First-principles data

BiLi3O4 (I-43m, no. 217) by MACE-MPA-0 (machine-learned potential) => unit-cell volume 688.8 Å³, number of formula units Z 8
EuCO3 (Pnma, no. 62) by r2SCAN meta-GGA => unit-cell volume 255.8 Å³, number of atoms in the cell 20
LaAl3B4O12 (R32, no. 155) by r2SCAN meta-GGA => unit cell volume (hexagonal axes) 558.6 Å³, number of formula units Z 3
RuTe2 (Pa-3) by MS2 => cell volume V (12 atoms) 259.9 Å³